Formula & Symmetry & Functional & Enthalpy of formation [eV/atom] \\
\hline
MgHfN$_2$ & P3m1 & r2SCAN & -1.57 \\
Sr2LaSi6 & P6/mmm & r2SCAN & -0.46 \\
Al2LaSi2 & P4/mmm & vdW-DF2 & -0.26 \\
HfTiSnO6 & P312 & r2SCAN & -2.89 \\